Computed values

r²SCAN shifted to the HSE06 gap gives BaYIO6 in P312 a RI (long-wavelength limit) of 1.77, an electronic dielectric constant of 3.13, a n at 589 nm of 1.79, a zero-frequency electronic birefringence Δn(0) of 0.052, a Δn(589 nm) of 0.055 and a V-number of 43.

r2SCAN meta-GGA gives the V(Cu)[0] defect in Cu6La4MnS10 in P-1 (under Cu-rich conditions, 2i site with fractional coordinates 0.28, 0.7, 0.15) an E_f (unrelaxed) of 0.57 eV.

r²SCAN+U gives Ga2MnO8Te in Cmmm a frequency of the highest phonon mode of 825 cm⁻¹, an average phonon frequency of 416 cm⁻¹, an equivalent Debye temperature for the first phonon frequency moment of 798 K, a widest gap in the phonon density of states of 0 cm⁻¹, a zero-point vibrational energy of 77.4 meV per atom and a constant-volume specific heat capacity at 298 K of 0.472 J/(g K).

r2SCAN meta-GGA gives a (0001)-oriented surface of AlAu6Mg8 in R-3 a vacuum work function of 3.4 eV.

DFT (PBEsol) predicts that ordered ScP0.5Sb0.5 in P63/mmc has an elastic stiffness c33 of 134.4 GPa, an elastic stiffness c44 of 74.94 GPa, a Poisson's ratio (Voigt–Reuss–Hill average) of 0.309, a vL (polycrystal) of 5.286 km s⁻¹, a polycrystalline shear wave velocity of 2.780 km s⁻¹ and a Debye temperature from elastic constants of 335.1 K.

r2SCAN meta-GGA gives BaCa2Sn in Cmcm a principal EFG component Vzz at the Ba site of 12.3 ×10²¹ V/m², a (Vxx − Vyy)/Vzz at the Ba site of 0.57, a Ba quadrupolar coupling constant CQ (absolute value) of 69.9 MHz, a maximum barium nuclear quadrupole resonance (NQR) frequency of 36.8 MHz, a principal EFG component Vzz at the Ca site of -0.51 ×10²¹ V/m² and a (Vxx − Vyy)/Vzz at the Ca site of 0.55.

r²SCAN+rVV10 predicts that C15H16N2 in P-1 has a ΔE(VB1–VB2) of 0.08 eV.

HSE06 hybrid DFT predicts that O vacancy in SrZnO2 in Pnma (site 4c at 0.05 0.25 0.74) (remark: further charges may be stable) has a zero-phonon line (ZPL) for hole capture at q = +1 of 2.28 eV, a lattice relaxation energy for hole capture by the +1 charge state of 1.20 eV, a mean phonon energy of the q → q + 1 hole-capture transition with q = +1 of 42 meV, a S (Huang–Rhys, lower bound) for h⁺ capture at q = +1 of 28.4, a classical barrier height Eb for nonradiative h⁺ capture at q = +1 of 0.24 eV and a photoluminescence peak energy for radiative recombination of a valence-band hole with the defect in charge state +1 of 1.08 eV.